DFT results

Task: estimate the r2SCAN result for the Sr-Ir-In compound Sr4Ir2In3 [C2/m].
Answer: (ρλ)_max (worst transport axis) 41.5 ×10⁻¹⁶ Ω m²

Task: estimate the r2SCAN result for the La-Cu-Ga compound La2Cu3Ga5 [Ibam].
Answer: (ρλ)_max (worst transport axis) 17.4 ×10⁻¹⁶ Ω m²

Q: What does r2SCAN give for VNiB [Cmcm]?
A: The (ρλ)_max (worst transport axis) is 22.3 ×10⁻¹⁶ Ω m².

Q: What does r2SCAN give for LaNi6Al6 [Immm]?
A: The (ρλ)_max (worst transport axis) is 21.3 ×10⁻¹⁶ Ω m².

Task: estimate the r2SCAN result for the magnesium palladium platinum boride Mg2Pd2Pt4B [I4/mmm].
Answer: (ρλ)_max (worst transport axis) 19.9 ×10⁻¹⁶ Ω m²

Q: What does r2SCAN give for the barium palladium tin phosphide BaPd4SnP2 [P4/mmm]?
A: The (ρλ)_max (worst transport axis) is 35.1 ×10⁻¹⁶ Ω m².

Q: What does r2SCAN give for the Sc-Zr-Fe compound ScZr3Fe [Pnma]?
A: The (ρλ)_max (worst transport axis) is 41.7 ×10⁻¹⁶ Ω m².

Task: estimate the r2SCAN result for the Ag-Au-Ga compound AgAu4Ga [Imma].
Answer: (ρλ)_max (worst transport axis) 12.7 ×10⁻¹⁶ Ω m²

Q: What does r2SCAN give for the cesium vanadium selenide CsV5Se8 [C2/m]?
A: The (ρλ)_max (worst transport axis) is 282 ×10⁻¹⁶ Ω m² and the transport spin polarization is 100 %.

Task: estimate the r2SCAN result for VMnGa2 [P4/mmm].
Answer: (ρλ)_max (worst transport axis) 39.3 ×10⁻¹⁶ Ω m²

Q: What does r2SCAN+rVV10 give for the francium americium chloride FrAm2Cl8 [C2/m]?
A: The (ρλ)_max (worst transport axis) is 188 ×10⁻¹⁶ Ω m² and the transport spin polarization is 100 %.

Task: estimate the r2SCAN result for La4Pt2Au [I41/amd].
Answer: (ρλ)_max (worst transport axis) 36.5 ×10⁻¹⁶ Ω m²